{"formula": "BaAu2Ge2", "sg": "#139", "xc": "DFT (PBE)", "unit cell volume [Å³]": 234.8, "number of formula units Z": 2, "volume per atom [Å³]": 23.48}
{"formula": "C22H12Se4", "sg": "#2", "xc": "r2SCAN+D3(BJ)", "unit cell volume (76 atoms) [Å³]": 868.2}
{"formula": "ZnGa2TeS3", "sg": "#10", "xc": "r2SCAN+rVV10", "unit cell volume [Å³]": 314.7, "number of atoms in the cell": 14, "volume per atom [Å³]": 22.48}
{"formula": "RuNi4Al5", "sg": "#123", "xc": "DFT (PBEsol)", "unit cell volume (Z = 1) [Å³]": 120.7, "volume per atom [Å³]": 12.07}
{"formula": "Bi2RuAlO6", "sg": "#123", "xc": "SevenNet-0 (machine-learned potential)", "unit cell volume (Z = 1) [Å³]": 119.4}
{"formula": "Fr2K2OBr2", "sg": "#139", "xc": "DFT (PBEsol)", "unit cell volume [Å³]": 501.7, "number of atoms in the cell": 14}
{"formula": "CrAuZn2", "sg": "P4/mmm", "xc": "DFT (PBEsol)", "remark": "not the ground state", "unit cell volume (4 atoms) [Å³]": 58.44}
{"formula": "LiCdH2", "sg": "#123", "xc": "DFT (PBEsol)", "unit cell volume (4 atoms) [Å³]": 45.95}